Within r2SCAN, Sc4SeN3 (space group Pm-3m) (remark: doubtful: it includes the strain energy of another functional's geometry) is found to have a ΔE_mix vs. Fm-3m ScSe and Fm-3m ScN of 455.8 meV/atom.